Computed values

SnSb2Te4 (#119) | PET-OMAD-S (machine-learned potential) | unit cell volume 451.3 Å³ | number of atoms in the cell 14
Li2BaBi2 (#139) | HSEsol | unit cell volume (Z = 2) 280.3 Å³ | volume per atom 28.03 Å³
potassium orthomolybdate (K2MoO4) (#12) | hybrid DFT (HSE06) | unit cell volume 521.4 Å³ | number of formula units Z 4
KTiF2Cl2 (#123) | DFT (PBEsol) | unit cell volume 123.7 Å³ | number of atoms in the cell 6
La2YTa3O12 (#15) | DFT (r2SCAN) | unit cell volume (Z = 4) 957.6 Å³
LaFeGe3 (#107) | DFT (PBE) | unit cell volume 190.9 Å³ | number of atoms in the cell 10
ScMo5 (#12) | r²SCAN+D3(BJ) | unit cell volume 191.9 Å³ | number of atoms in the cell 12
Sc5Pd4Zn (#123) | PET-MAD-S 1.6 (machine-learned potential) | unit cell volume 179.9 Å³ | number of atoms in the cell 10 | volume per atom 17.99 Å³